Within r2SCAN meta-GGA, mullite-type PbAlO(BO3) is found to have a V_zz(B) of 2.57 ×10²¹ V/m², an EFG asymmetry (B) of 0.10, a magnitude of the B quadrupole coupling constant of 2.53 MHz and a highest nuclear quadrupole resonance frequency of boron of 1.26 MHz.
tetragonal Y2Ni4ZnP3 (No. 115) was studied in r2SCAN meta-GGA, where its V_zz(Y) equals -3.92 ×10²¹ V/m², its EFG asymmetry (Y) equals 0.50, its V_zz(Zn) equals -4.63 ×10²¹ V/m², its EFG asymmetry (Zn) equals 0.00, its magnitude of the Zn quadrupole coupling constant equals 13.6 MHz and its highest nuclear quadrupole resonance frequency of zinc equals 4.09 MHz.
tetragonal La5Ni2Ge (No. 140) was studied in r2SCAN meta-GGA, where its V_zz(Ni) equals -4.71 ×10²¹ V/m², its EFG asymmetry (Ni) equals 0.01, its magnitude of the Ni quadrupole coupling constant equals 18.4 MHz, its highest nuclear quadrupole resonance frequency of nickel equals 9.22 MHz, its V_zz(Ge) equals -3.24 ×10²¹ V/m² and its EFG asymmetry (Ge) equals 0.00.
Within r2SCAN meta-GGA, Sc4V2Zn3C3 (C2/c) is found to have a V_zz(V) of 2.99 ×10²¹ V/m², an EFG asymmetry (V) of 0.16, a magnitude of the V quadrupole coupling constant of 3.76 MHz and a highest nuclear quadrupole resonance frequency of vanadium of 0.804 MHz.